DFT results

At the r2SCAN+rVV10 level, ZnIn₂Te₃S (P1, no. 1) shows an elastic constant (C24) of 5.2 GPa, an elastic constant (C25) of 0.3 GPa, an elastic constant (C26) of -5.1 GPa, an elastic constant (C34) of 5.1 GPa, an elastic constant (C35) of 4.9 GPa and an elastic constant (C36) of -1.6 GPa. At the HSEsol level, zirconium dialuminide (P6/mmm, no. 191) shows a lowest optical phonon at the zone centre (negative if imaginary) of 151.0 cm⁻¹. At the r2SCAN+rVV10 shifted to the HSE06 gap level, pyrophyllite dehydroxylate (Al₂Si₄O₁₁) shows a refractive index at 589 nm (at 26° from b) of 1.53, a refractive index at 589 nm (at 9° from c) of 1.53 and a refractive index at 589 nm (at 56° from a) of 1.54. At the r2SCAN+rVV10 level, Ba₂Bi (Pnma, no. 62) shows a states at Fermi level with spin-orbit coupling of 0.08 per eV per atom.